formula & symmetry & system & functional & standard entropy at 298.15 K [J/(mol K)] & measured \\
\hline
PbSnTe$_{2}$ & #166 & - & DFT-PBEsol & 209.92 & - \\
3R-CaSi2 & R-3m & - & DFT-PBEsol & 74.67 & - \\
LiPt & #187 & - & DFT-PBEsol & 56.92 & - \\
TiAl3-type TaNi$_{3}$ & - & - & DFT-PBEsol & 118.84 & - \\
3R-calcium digermanide (CaGe2) & - & - & PET-OMAD-S (machine-learned potential) & 102.33 & - \\
InAlPSb & #156 & - & PET-OMAD-S (machine-learned potential) & 133.80 & - \\
ordered In$_{0.5}$Al$_{0.5}$P & #156 & - & PET-OMAD-S (machine-learned potential) & 54.58 & - \\
lithium nitrate (LiNO3) & R-3c & - & DFT-PBEsol & 83.85 & standard entropy = 90 J/(mol K) (298 K) \\
HfSiS & #129 & - & DFT-PBEsol & 72.69 & - \\
NaYS2 & R-3m & - & DFT-PBEsol & 121.00 & - \\
KZnAs & #194 & - & DFT-PBEsol & 118.53 & - \\
ordered Si$_{0.5}$Sn$_{0.5}$ & #156 & - & PET-OMAD-S (machine-learned potential) & 32.57 & - \\
KYS2 & R-3m & - & PET-OMAD-S (machine-learned potential) & 128.44 & - \\
hcp Ru & P63/mmc & at 3 GPa & DFT-PBEsol & 27.07 & Ru (P63/mmc) at ambient pressure: standard entropy = 6.82 cal/(mol K) (298 K, low-temperature calorimetry) \\
hcp Re & P63/mmc & at 8 GPa & PET-OMAD-S (machine-learned potential) & 36.14 & Re (hcp, P63/mmc) at ambient pressure: standard entropy = 37.2 J/(mol K) (298 K, marked uncertain) \\
KLiTe & #129 & - & DFT-PBEsol & 114.09 & - \\
titanium (Ti) & #191 & under 3 GPa pressure & DFT-PBEsol & 29.39 & Ti (α, P63/mmc) at ambient pressure: standard entropy = 7.334 cal/(mol K) (298 K) \\
AlBAs2 & R3m & - & DFT-PBEsol & 90.44 & - \\
GaB$_{2}$P$_{3}$ & #156 & - & PET-OMAD-S (machine-learned potential) & 97.86 & - \\
CaAl2Si2-type BaMg$_{2}$As$_{2}$ & #164 & - & PET-OMAD-S (machine-learned potential) & 175.10 & - \\
BaCd$_{2}$P$_{2}$ & #164 & - & PET-OMAD-S (machine-learned potential) & 191.05 & - \\
Al$_{3}$P$_{2}$As & #156 & - & DFT-PBEsol & 140.76 & - \\
ordered AlP$_{0.5}$As$_{0.5}$ & #166 & - & DFT-PBEsol & 59.08 & - \\
wurtzite ZnSe & P63mc & - & PET-OMAD-S (machine-learned potential) & 72.78 & ZnSe (α, F-43m): standard entropy = 71.94 J/(mol K) (298.15 K, third law, selected value, low-temperature heat capacity) \\
AlB2-type hafnium diboride (HfB2) & #191 & - & DFT-PBEsol & 41.76 & standard entropy = 10.2 cal/(mol K) (298 K) \\
Sr2Bi & I4/mmm & - & PET-OMAD-S (machine-learned potential) & 151.50 & - \\
CuAu-ordered GaP$_{0.5}$As$_{0.5}$ & #115 & - & PET-OMAD-S (machine-learned potential) & 61.00 & - \\
ordered Mg$_{0.5}$Cd$_{0.5}$Se & #156 & - & PET-OMAD-S (machine-learned potential) & 78.40 & - \\
hexagonal WC & P-6m2 & - & PET-OMAD-S (machine-learned potential) & 32.24 & standard entropy = 7.74 cal/(mol K) (298 K) \\
GaBNP & #156 & - & PET-OMAD-S (machine-learned potential) & 57.08 & - \\
AuTa & P4/mmm & - & DFT-PBEsol & 84.90 & - \\
Pb$_{3}$Se$_{2}$Te & #164 & - & PET-OMAD-S (machine-learned potential) & 320.88 & - \\